Computed values

| Formula | Symmetry | Case | Method | Remark | Result | experiment |
|---|---|---|---|---|---|---|
| HfZrC2 | P4/mmm | - | PET-OMAD-S (machine-learned potential) | without LO-TO splitting | maximum zone-center phonon frequency (no LO-TO splitting) 548 cm-1 | - |
| Ag2ZrCl6 | P-31m | - | r2SCAN+D4 | - | density 3.98 g/cc; energy above the lowest-energy combination of other phases -6 meV/atom | - |
| SrNi2F6 | Fm-3m | - | r2SCAN+U | - | formation energy from the elements -2.88 eV per atom | - |
| Cs5MnO4 | P-1 | - | r2SCAN meta-GGA | - | density 4.89 g/cc; cohesive energy 3.26 eV per atom | - |
| Au2S | Pn-3m | +2% (001) biaxial strain | PBEsol+D3 | - | total energy per atom referenced to zero strain 0.289 meV/atom; mean in-plane normal stress in the tension-positive convention 0.088 GPa | - |
| In2ScYN4 | I-4m2 | - | r2SCAN+rVV10 | - | theoretical direct gap E_g,dir 1.686 eV | - |
| 6H-SiC | P63mc | - | GGA-PBEsol | - | frequency of the lowest Γ-point optical mode (negative values denote imaginary frequencies) 139.6 cm-1; orientation-averaged phonon thermal conductivity at 300 K 364.4 W m-1 K-1; κ_ph(300 K) perpendicular to the c axis 413.5 W m-1 K-1; c-axis lattice thermal conductivity at 300 K 266.3 W m-1 K-1; Tr(κ_L)/3 at 300 K with zero isotopic mass variance 411.6 W m-1 K-1 | thermal conductivity = 4.9 W/(cm K) (6H, 300 K), thermal conductivity = 4.9 W/(cm K) (6H, single crystal, in the basal plane, 300 K, n-type, N impurity 1e17 per cm3, longitudinal heat flow), thermal conductivity = 273 W/(m K) (6H, single crystal, along c, 300 K, semi-insulating) |
| GaNiMg2 | F-43m | - | r2SCAN meta-GGA | - | density 4.86 g/cc; cohesive energy 2.85 eV per atom; electronic DOS g(E_F) 0.30 per eV per atom | - |